Computed values

Calculations on MgBe2O3 in No. 44 (temperature: 300) with Boltzmann equation in the hybrid HSE06 yield an average κL at room temperature (HSE06, BTE) of 47.49 W/m·K, a lattice contribution to the thermal conductivity at room temperature, minimized over direction (Boltzmann equation, HSE06 hybrid functional) of 39.31 W/m·K, a κL,max/κL,min at room temperature (HSE06, BTE) of 1.58, a mode-averaged relative phonon linewidth ⟨Γ/ω⟩ (HSE06 + BTE, 300 K) of 0.58 % and a relative coherence contribution to the lattice thermal conductivity at room temperature (BTE, HSE06) of 0.69 %.
With r2SCAN+SOC, we obtain for RbK2AgBr4 in No. 63 a spin splitting of the valence band of 0.00 meV, a coefficient α of the SOC-induced valence-band spin splitting of 0.00 eV Å, a spin-splitting energy ΔE (CB) of 0.00 meV and a linear spin-splitting coefficient of the conduction band of 0.00 eV Å.
With DFT-r2SCAN, we obtain for CaLuMn4Si4 in No. 123 an atomic volume of 17 Å³/atom.
Calculations on Fm-3m Pt(110) on P6/mmm ScB2(10-11), fit 3 with r2SCAN+rVV10 yield a work of separation per unit area of 4.49 J/m², a minimum interfacial distance of 2.13 Å and a contact potential difference Φ(Pt) − Φ(ScB2) of 1.68 eV.
With r2SCAN+rVV10 with HSE06 band edges, we obtain for the rhombohedral TlBiS2 (0001)/cubic CdS (111)A interface a valence band lineup (TlBiS2 measured from CdS) of 0.99 eV.
Calculations on Mg14NiVO16 in P4/mmm with r2SCAN+U shifted to the HSE06 gap yield an E_onset (direct absorption, α = 1/μm) of 2.90 eV, a theoretical absorption onset relative to the band gap of 0.08 eV, an E_onset (direct absorption, α = 10/μm) of 5.59 eV, an absorption coefficient at 589 nm from direct transitions of 0.00 per μm and an ideal solar cell efficiency η (thickness L = 0.5 μm, direct absorption) of 0.8 %.
Calculations on electrons in Ta2FePtSn2 in I-42d with HSE06+SOC yield a Seebeck coefficient at 600 K and a carrier concentration of 1e+18 cm⁻³ of -594 uV/K, a Seebeck coefficient at 600 K and a carrier concentration of 1e+19 cm⁻³ of -397 uV/K, a Seebeck coefficient at 600 K and a carrier concentration of 1e+20 cm⁻³ of -212 uV/K and a Seebeck coefficient at 600 K and a carrier concentration of 1e+21 cm⁻³ of -93 uV/K.
Calculations on TlCuF2 in P21/m with r2SCAN+SOC yield a spin splitting of the valence band of 0.00 meV, a coefficient α of the SOC-induced valence-band spin splitting of 0.00 eV Å, a spin-splitting energy ΔE (CB) of 0.00 meV and a linear spin-splitting coefficient of the conduction band of 0.00 eV Å.
Calculations on holes in zinc disulfide (ZnS2) in No. 205 with HSE06+SOC yield a Seebeck coefficient at 900 K and a carrier concentration of 1e+18 cm⁻³ of 689 uV/K, a Seebeck coefficient at 900 K and a carrier concentration of 1e+19 cm⁻³ of 490 uV/K, a Seebeck coefficient at 900 K and a carrier concentration of 1e+20 cm⁻³ of 295 uV/K and a Seebeck coefficient at 900 K and a carrier concentration of 1e+21 cm⁻³ of 120 uV/K.
With G0W0 from r2SCAN (with r2SCAN's spin-orbit coupling added), we obtain for ZnAuGaS3 in No. 1 a theoretical lowest direct energy gap at the G0W0 level including spin–orbit interaction of 2.80 eV and a smallest vertical gap minus band gap by single-shot GW including spin-orbit effects of 0.21 eV.
With DFT (LDA), we obtain for antiperovskite Sc3AlC an atomic volume of 17 Å³/atom.
In experiments on W (bcc, Im-3m), the work function is 4.49 eV ((111) face, mean of 11 values, field emission). With DFT-r2SCAN, we obtain for a (111) slab of tungsten (W) in No. 223 an electron work function of 4.3 eV.
With DFT-r2SCAN, we obtain for mückeite (BiCuNiS3) (calculated at 600 K) a frequency ω at which the normalized cumulative κL reaches 50% of 25 1/cm and a frequency ω at which the normalized cumulative κL reaches 90% of 71 1/cm.
Calculations on MgSnP2O7 in No. 2 with DFT-r2SCAN yield a bulk modulus under hydrostatic loading of 50.8 GPa.
In the lab, ZrC (Fm-3m) shows a cohesive energy of 7.93 eV per atom (NaCl type). Calculations on B1 zirconium monocarbide with r2SCAN+rVV10 yield a cohesive energy of 7.88 eV/atom.
Calculations on Rb3PaF8 in No. 139 with DFT-HSE06 yield a theoretical E_gap of 6.8 eV.